| compound | symmetry | theory | result |
|---|---|---|---|
| Mn3PtN antiperovskite | - | r2SCAN+SOC | magnetocrystalline anisotropy constant -9.94 MJ/m³; E_MCA -1.3 meV per magnetic atom |
| orthorhombic MnCu6Au5 | #71 | r2SCAN+SOC | magnetocrystalline anisotropy constant 1.15 MJ/m³; E_MCA 1.2 meV per magnetic atom; anisotropy field 9.9 T; hardness parameter κ 4.12; BH_max limit 17 kJ/m³; spin magnetisation 0.29 T |
| monoclinic RhPd5Pt4 | #12 | r2SCAN+SOC | magnetocrystalline anisotropy constant 5.02 MJ/m³; E_MCA 4.7 meV per magnetic atom; anisotropy field 35 T; hardness parameter κ 7.01; BH_max limit 26 kJ/m³; spin magnetisation 0.36 T |
| Mg2GaCr3S8 | R-3m | r2SCAN+SOC | magnetocrystalline anisotropy constant -0.10 MJ/m³; E_MCA -0.056 meV per magnetic atom |
| Hf3NbFe4 | P4/mmm | r2SCAN+SOC | magnetocrystalline anisotropy constant 1.00 MJ/m³; E_MCA 0.19 meV per magnetic atom |
| triclinic MgMn4O4F6 | #1 | r2SCAN+SOC | magnetocrystalline anisotropy constant 1.25 MJ/m³; E_MCA 0.34 meV per magnetic atom |
| cubic MgTaCoIr | #216 | r2SCAN+SOC | magnetocrystalline anisotropy constant -3.08 MJ/m³; E_MCA -1.1 meV per magnetic atom |
| V5W2Fe | I4/mmm | r2SCAN+SOC | magnetocrystalline anisotropy constant -2.16 MJ/m³; E_MCA -0.25 meV per magnetic atom |
| FeNiGaAl | F-43m | r2SCAN+SOC | magnetocrystalline anisotropy constant 0.80 MJ/m³; E_MCA 0.24 meV per magnetic atom |
| orthorhombic Fe2Al | #62 | r2SCAN+SOC | magnetocrystalline anisotropy constant 0.55 MJ/m³; E_MCA 0.064 meV per magnetic atom; anisotropy field 0.90 T; hardness parameter κ 0.54; BH_max limit 462 kJ/m³; spin magnetisation 1.52 T |
| orthorhombic YTiFe11C | #44 | r2SCAN+SOC | magnetocrystalline anisotropy constant 0.52 MJ/m³; E_MCA 0.053 meV per magnetic atom; anisotropy field 0.80 T; hardness parameter κ 0.49; BH_max limit 534 kJ/m³; spin magnetisation 1.64 T |
| orthorhombic Fe2CoAl | #71 | r2SCAN+SOC | magnetocrystalline anisotropy constant 0.90 MJ/m³; E_MCA 0.088 meV per magnetic atom; anisotropy field 1.4 T; hardness parameter κ 0.67; BH_max limit 504 kJ/m³; spin magnetisation 1.59 T |